Simulation summary

Calculations on interstitial C in ZnGa [Cmcm] with r2SCAN (remark: for that concentration alone) yield an E_bind (single C interstitial) of -2.92 eV.